DFT results

compound & space group & system & method & remark & result & observed \\
\hline
Pd2Al & Pnma & - & DFT (r2SCAN) & - & vibrational entropy (50 K) 9.0 J/(mol K); vibrational entropy (100 K) 31.8 J/(mol K); vibrational entropy (200 K) 70.5 J/(mol K); vibrational entropy (298 K) 97.2 J/(mol K); vibrational entropy (600 K) 147.6 J/(mol K); vibrational entropy (1000 K) 185.4 J/(mol K) & - \\
LiMnC & Fddd & - & DFT (r2SCAN) & - & energy above hull 68 meV/atom; cohesive energy 4.16 eV/atom; states at Fermi level 0.41 per eV per atom; unenhanced Sommerfeld coefficient 2.88 mJ/(mol K²); density 4.06 g/cm³ & - \\
CaPd7Sb2 & I4/mmm & - & DFT (r2SCAN) & - & energy above hull 79 meV/atom; cohesive energy 4.07 eV/atom; states at Fermi level 0.34 per eV per atom; unenhanced Sommerfeld coefficient 8.0 mJ/(mol K²); density 9.28 g/cm³; formation energy with spin-orbit coupling -0.474 eV/atom & - \\
RaF2 (radium difluoride) & Fm-3m & - & harmonic phonons in HSE06 (as a correction to r²SCAN's) & - & vibrational entropy at 298 K by HSE06 107.1 J/(mol K); harmonic heat capacity at 298 K by HSE06 70.5 J/(mol K); ratio of the lowest phonon gap's upper edge to its lower (1 if there is no gap) by HSE06 1.16; highest phonon at Γ without the LO shift by HSE06 223 cm⁻¹; most imaginary phonon (negative, or 0 if there is none) by HSE06 0 cm⁻¹; lowest optical phonon at Γ (negative if imaginary) by HSE06 159 cm⁻¹ & - \\
half-Heusler CoMnTe & - & - & DFT (r2SCAN) & - & energy above hull 257 meV/atom; cohesive energy 3.56 eV/atom; states at Fermi level 0.41 per eV per atom; unenhanced Sommerfeld coefficient 2.94 mJ/(mol K²); density 8.03 g/cm³; formation energy with spin-orbit coupling -0.138 eV/atom & - \\
TaZn2 & P63/mmc & - & DFT (r2SCAN) & - & energy above hull 0.0 meV/atom; cohesive energy 3.79 eV/atom; states at Fermi level 0.32 per eV per atom; unenhanced Sommerfeld coefficient 2.25 mJ/(mol K²); density 11.86 g/cm³; formation energy with spin-orbit coupling -0.158 eV/atom & - \\
ErNiGe2 & Cmcm & - & DFT (r2SCAN) & - & energy above hull 6 meV/atom; states at Fermi level 0.37 per eV per atom; unenhanced Sommerfeld coefficient 3.52 mJ/(mol K²); density 8.96 g/cm³ & - \\
LaPd3O4 & Pm-3n & - & DFT (r2SCAN) & - & energy above hull 31 meV/atom; cohesive energy 4.99 eV/atom; states at Fermi level 0.39 per eV per atom; unenhanced Sommerfeld coefficient 7.28 mJ/(mol K²); density 8.38 g/cm³ & - \\
HfIr2Zn & P4/mmm & - & DFT (r2SCAN) & - & energy above hull 28 meV/atom; cohesive energy 6.29 eV/atom; states at Fermi level 0.34 per eV per atom; unenhanced Sommerfeld coefficient 3.20 mJ/(mol K²); density 16.89 g/cm³; formation energy with spin-orbit coupling -0.766 eV/atom & - \\
CaPtGa & P-62m & - & DFT (r2SCAN) & - & energy above hull 57 meV/atom; cohesive energy 4.47 eV/atom; states at Fermi level 0.43 per eV per atom; unenhanced Sommerfeld coefficient 3.03 mJ/(mol K²); density 8.57 g/cm³; formation energy with spin-orbit coupling -0.903 eV/atom & - \\
TiRhCuPb & F-43m & - & PBEsol+DMFT & - & electronic heat capacity coefficient γ 4.076 mJ/(mol K²) & - \\
Ti10BSb6 & P-31m & - & DFT (r2SCAN) & - & energy above hull 0.0 meV/atom; cohesive energy 4.65 eV/atom; states at Fermi level 0.67 per eV per atom; unenhanced Sommerfeld coefficient 26.9 mJ/(mol K²); density 6.73 g/cm³; formation energy with spin-orbit coupling -0.629 eV/atom & - \\
V3CSb & Cmcm & - & DFT (r2SCAN) & - & energy above hull 92 meV/atom; cohesive energy 5.20 eV/atom; states at Fermi level 0.61 per eV per atom; unenhanced Sommerfeld coefficient 7.20 mJ/(mol K²); density 6.93 g/cm³; formation energy with spin-orbit coupling -0.361 eV/atom & - \\
NiIr5 & P-6m2 & - & PBEsol+DMFT & - & electronic heat capacity coefficient γ 17.322 mJ/(mol K²) & - \\
Ru2AlGa & P4/mmm & - & PBEsol+DMFT & - & electronic heat capacity coefficient γ 10.196 mJ/(mol K²) & - \\
Gd2Be2GeO7 & P-421m & - & DFT (r2SCAN) & - & vibrational entropy (50 K) 12 J/(mol K); vibrational entropy (100 K) 47 J/(mol K); vibrational entropy (200 K) 127 J/(mol K); vibrational entropy (298 K) 200 J/(mol K); vibrational entropy (600 K) 368 J/(mol K); vibrational entropy (1000 K) 510 J/(mol K) & - \\
amorphous ZrO2-TiO2-La2O3 (41.3 mol% TiO2 and 5.8 mol% La2O3, balance ZrO2) & - & - & r²SCAN+rVV10 & a learned potential made the glass & vibrational entropy at 300 K 2.25 k_B per atom; zero-point energy 69.5 meV/atom & - \\
RhPt3 & P4/nmm & - & PBEsol+DMFT & - & electronic heat capacity coefficient γ 17.472 mJ/(mol K²) & - \\
Dy5B2C5 & P4/ncc & - & DFT (r2SCAN) & - & energy above hull 0.0 meV/atom; states at Fermi level 0.29 per eV per atom; unenhanced Sommerfeld coefficient 8.2 mJ/(mol K²); density 8.37 g/cm³ & - \\
TaNiB4 & Cmmm & - & PBEsol+DMFT & - & electronic heat capacity coefficient γ 5.772 mJ/(mol K²) & - \\
CaBeP & P63/mmc & - & DFT (r2SCAN) & - & energy above hull 93 meV/atom; cohesive energy 3.95 eV/atom; states at Fermi level 0.38 per eV per atom; unenhanced Sommerfeld coefficient 2.67 mJ/(mol K²); density 2.61 g/cm³ & - \\
YSc2Ir & Pnma & - & DFT (r2SCAN) & - & energy above hull 48 meV/atom; cohesive energy 5.45 eV/atom; states at Fermi level 0.94 per eV per atom; unenhanced Sommerfeld coefficient 8.84 mJ/(mol K²); density 6.63 g/cm³; formation energy with spin-orbit coupling -0.623 eV/atom & - \\
Cd4TeSe3 & P-43m & - & r²SCAN+rVV10 & - & volume at 300 K 30.00 Å³/atom; density at 300 K 5.63 g/cm³; static bulk modulus 51 GPa; bulk modulus at 0 K 50 GPa; bulk modulus at 300 K 50 GPa; heat capacity at constant pressure at 300 K 193.6 J/(mol K) & - \\
CrRh4Zn3 & Pmmm & - & DFT (r2SCAN) & - & energy above hull 25 meV/atom; cohesive energy 4.08 eV/atom; states at Fermi level 0.56 per eV per atom; unenhanced Sommerfeld coefficient 10.56 mJ/(mol K²); density 10.23 g/cm³ & - \\
Y2CF & P2/m & - & DFT (r2SCAN) & - & energy above hull 56 meV/atom; cohesive energy 5.97 eV/atom; states at Fermi level 0.12 per eV per atom; unenhanced Sommerfeld coefficient 1.16 mJ/(mol K²); density 4.80 g/cm³ & - \\
Fe2B (iron hemiboride) & I4/mcm & under 1.5 GPa pressure & PBEsol+DMFT & - & electronic heat capacity coefficient γ 35.07 mJ/(mol K²) & Fe2B (I4/mcm) at ambient pressure: Sommerfeld coefficient 10.641 mJ/(mol K²) \\
CaCoNiSn2 & I-4m2 & - & PBEsol+DMFT & - & electronic heat capacity coefficient γ 18.405 mJ/(mol K²) & - \\
Ti6InSn & Pm-3 & - & PBEsol+DMFT & - & electronic heat capacity coefficient γ 42.840 mJ/(mol K²) & - \\
Y2ScMgN & P4/mmm & - & DFT (r2SCAN) & - & energy above hull 61 meV/atom; cohesive energy 4.61 eV/atom; states at Fermi level 0.58 per eV per atom; unenhanced Sommerfeld coefficient 6.80 mJ/(mol K²); density 4.02 g/cm³ & - \\
P2H4I3 & C2/c & - & r²SCAN+rVV10 & - & energy above hull 90 meV/atom; cohesive energy 2.34 eV/atom; states at Fermi level 0.04 per eV per atom; unenhanced Sommerfeld coefficient 0.72 mJ/(mol K²); density 3.58 g/cm³; formation energy with spin-orbit coupling -0.026 eV/atom & - \\
CaPdSi & P213 & - & DFT (r2SCAN) & - & energy above hull 44 meV/atom; cohesive energy 4.40 eV/atom; states at Fermi level 0.22 per eV per atom; unenhanced Sommerfeld coefficient 1.53 mJ/(mol K²); density 4.53 g/cm³ & - \\
LaAuOS & Cmme & - & DFT-PBEsol & - & lowest optical phonon at the zone centre (negative if imaginary) 38.61 cm⁻¹; mean linear thermal expansion coefficient at 300 K 11.48 10⁻⁶/K; mean Grüneisen parameter at 300 K 1.473; heat capacity at constant pressure at 300 K 91.44 J/(mol K); entropy at 298.15 K 131.44 J/(mol K) & - \\